DFT results

Task: estimate the MS2 result for Pr₂Te₄O₁₁ (space group C2/c).
Answer: unit-cell volume (68 atoms) 1055 Å³

Task: estimate the DFT-LDA result for MgAl2S2Se2 (space group R-3m).
Answer: unit-cell volume (hexagonal axes, 21 atoms) 458.7 Å³

Task: estimate the DFT (PBEsol) result for hafnium oxide (space group P2₁2₁2).
Answer: unit-cell volume (12 atoms) 128.8 Å³ and volume per atom 10.73 Å³

Task: estimate the r²SCAN+U result for Ag2CrO4 (space group I-42d).
Answer: unit-cell volume (28 atoms) 398.4 Å³

Task: estimate the r²SCANh result for AcO₄N (space group Pmmn).
Answer: unit-cell volume 166.7 Å³ and number of atoms in the cell 12

Task: estimate the DFT (r2SCAN) result for Al₁₂Pt₇Y₂ (space group P6̄).
Answer: unit-cell volume (Z = 1) 350.7 Å³ and volume per atom 16.70 Å³

Task: estimate the DFT (PBEsol) result for InSc₂SbTe₂ (space group P4̄m2).
Answer: unit-cell volume (6 atoms) 144.8 Å³

Task: estimate the DFT (r2SCAN) result for Sc₆Si₂BC (space group C2/m).
Answer: unit-cell volume 361.7 Å³, number of formula units Z 2 and volume per atom 18.09 Å³

Q: What does r²SCAN+rVV10 give for cubic sodium tetraselenophosphate (space group I4̄3m)?
A: The unit-cell volume (Z = 2) is 380.0 Å³ and the volume per atom is 23.75 Å³.

Q: What does r²SCAN+rVV10 give for TaSnAlSrO₆ (space group R3m)?
A: The unit-cell volume (hexagonal axes, 30 atoms) is 355.8 Å³.

Task: estimate the DFT (PBEsol) result for Cd₄Se₃Te (space group P3m1).
Answer: unit-cell volume (8 atoms) 236.7 Å³

Q: What does PET-MAD-S 1.6 (machine-learned potential) give for LiInCaS₃ (space group C2/m)?
A: The unit-cell volume is 482.7 Å³ and the number of atoms in the cell is 24.

Task: estimate the DFT (r2SCAN) result for CoMgCaH₆ (space group F4̄3m).
Answer: unit-cell volume 297.0 Å³, number of atoms in the cell 36 and volume per atom 8.250 Å³

Task: estimate the DFT-LDA result for NiLiMg₂ (space group P4/mmm).
Answer: unit-cell volume 59.77 Å³ and number of atoms in the cell 4

Task: estimate the DFT (r2SCAN) result for Cu₂SrS₂ (space group P3̄m1).
Answer: unit-cell volume (Z = 1) 92.65 Å³ and volume per atom 18.53 Å³

Task: estimate the DFT (PBE) result for Ni₂CuCo₃Rh₂ (space group Fmm2).
Answer: unit-cell volume (32 atoms) 385.8 Å³

Task: estimate the MACE-MPA-0 (machine-learned potential) result for Ca3Mn2O7 (space group Cmcm).
Answer: unit-cell volume (48 atoms) 560.5 Å³ and volume per atom 11.68 Å³

Q: What does DFT (r2SCAN) give for RuAgF₇ (space group C2/c)?
A: The unit-cell volume is 586.4 Å³ and the number of atoms in the cell is 36.

Task: estimate the DFT (r2SCAN) result for InZn₂Zr₃ (space group P4/mmm).
Answer: unit-cell volume (6 atoms) 117.0 Å³

Task: estimate the MACE-MPA-0 (machine-learned potential) result for ScSbO₃ (space group R3m).
Answer: unit-cell volume (hexagonal axes) 231.1 Å³, number of formula units Z 3 and volume per atom 15.41 Å³

Task: estimate the DFT (r2SCAN) result for La2Lu4Pd2Ag3 (space group I4/mmm).
Answer: unit-cell volume (22 atoms) 518.8 Å³

Task: estimate the PET-MAD-S 1.6 (machine-learned potential) result for Nb₃Ta₁₀ (space group P1̄).
Answer: unit-cell volume 236.4 Å³, number of formula units Z 1 and volume per atom 18.18 Å³

Q: What does AM05 give for PtZrGeSi (space group Pmn2₁)?
A: The unit-cell volume (8 atoms) is 130.8 Å³.

Task: estimate the EAM (force field) result for Pt3Au (space group Pm-3m).
Answer: unit-cell volume (Z = 1) 64.55 Å³

Q: What does DFT (PBEsol) give for CdMg₃F₈ (space group Immm)?
A: The unit-cell volume is 289.2 Å³ and the number of atoms in the cell is 24.

Task: estimate the r²SCAN+rVV10 result for HoNa₃Cl₆ (space group P2₁/c).
Answer: unit-cell volume (20 atoms) 480.0 Å³

Task: estimate the DFT (r2SCAN) result for CsCl-type PbLi.
Answer: unit-cell volume (Z = 1) 44.38 Å³ and volume per atom 22.19 Å³

Task: estimate the DFT (PBEsol) result for TiWTa₂C₄ (space group I4̄m2).
Answer: unit-cell volume 167.8 Å³, number of atoms in the cell 16 and volume per atom 10.49 Å³

Task: estimate the DFT (PBEsol) result for Ag2CuPO4 (space group P1).
Answer: unit-cell volume 99.61 Å³ and number of formula units Z 1

Task: estimate the DFT (r2SCAN) result for TiVO3 (space group Pm-3m) (remark: not the ground state).
Answer: unit-cell volume (5 atoms) 55.39 Å³

Task: estimate the DFT (r2SCAN) result for Ga₂RhNb (space group P4/mmm).
Answer: unit-cell volume 59.72 Å³ and number of formula units Z 1

Task: estimate the MACE-MPA-0 (machine-learned potential) result for NiPtSi (space group F4̄3m).
Answer: unit-cell volume (Z = 4) 169.4 Å³